First-principles data

Q: What does AMSET without the carriers' screening of phonons (r2SCAN's bands fitted to HSE06's, with spin-orbit coupling) give for HgGa$_{4}$P$_{4}$Se in R3m?
A: The share of polar phonons in the pure crystal's scattering of electrons at 600 K is 93 %, the ratio of the best axis's peak power factor with electrons at 600 K by AMSET to the worst axis's at that doping is 2.6, the peak power factor with electrons at 600 K by AMSET along the best axis is 44.0 μW/(cm K²), the conductivity with 10¹⁹ electrons per cm³ at 600 K by AMSET is 178 S/cm and the mobility with 10¹⁹ electrons per cm³ at 600 K by AMSET is 111 cm²/(V s).